Simulation summary

We ran DFT-r2SCAN on MgSc$_{3}$O (Pm$\bar{3}$m) and found that its unit cell volume is 89.85 Å³ and its number of formula units Z is 1.
We ran DFT-r2SCAN on Sr2Pt2Sn (Immm) and found that its unit cell volume is 251.0 Å³ and its number of atoms in the cell is 10.
We ran DFT-r2SCAN on Rh$_{2}$Ca$_{3}$Si$_{4}$ (C2/m) and found that its unit cell volume (18 atoms) is 352.3 Å³.
We ran PET-OMat-S (machine-learned potential) on orthorhombic HfGeW2O10 (Pmm2) and found that its volume of the conventional unit cell is 183.2 Å³ and its number of atoms in the cell is 14.
We ran DFT-HSE06 on TiRa$_{2}$O$_{4}$ (P2$_{1}$/c) and found that its volume of the conventional unit cell is 532.3 Å³ and its number of atoms in the cell is 28.
We ran r2SCAN+SOC on ZnCaGe (P$\bar{6}$2m) and found that its volume of the unit cell (9 atoms) is 183.1 Å³ and its volume per atom is 20.35 Å³.
We ran HSEsol+SOC on W$_{2}$TiC$_{2}$ (Immm) and found that its volume of the unit cell (Z = 2) is 113.9 Å³.
When AuTePSe (R3m) is calculated with DFT-PBEsol, the unit cell volume (hexagonal axes) is 316.7 Å³ and the number of atoms in the cell is 12.
When SiGe (P-3m1) is calculated with TPSS, the conventional cell volume is 84.46 Å³ and the number of formula units Z is 2.
When LiH$_{2}$OI (Cmcm) is calculated with DFT-PBEsol, the volume of the unit cell (Z = 8) is 590.0 Å³.
We ran DFT (LDA) on BeSe (P$\bar{3}$m1) and found that its unit-cell volume (4 atoms) is 69.93 Å³ and its volume per atom is 17.48 Å³.
When ZnHg$_{3}$Te$_{4}$ (Pm) is calculated with PET-MAD-S 1.6+D3(BJ) (machine-learned potential), the unit cell volume is 264.1 Å³ and the number of formula units Z is 1.